Simulation summary

With DFT (r2SCAN), we obtain for monoclinic ReO2 [P21/c] a (ρλ)_max (worst transport axis) of 335 ×10⁻¹⁶ Ω m². Calculations on Fr4Au4Se3S [Imm2] with hybrid DFT (HSE06) yield a theoretical band gap Eg of 2.5 eV. With r2SCAN+rVV10, we obtain for C28H8F10S4 [P-1] an elastic constant C24 of -1.2 GPa, an elastic constant C25 of -1.6 GPa, an elastic constant C26 of -0.1 GPa, an elastic constant C34 of 11.8 GPa, an elastic constant C35 of 15.9 GPa and an elastic constant C36 of 2.3 GPa. With DFT (r2SCAN), we obtain for Sc6CS3 [P21/c] a ⟨q_Bader⟩(Sc) of 1.31 e, a ⟨q_Bader⟩(C) of -2.66 e and a ⟨q_Bader⟩(S) of -1.74 e.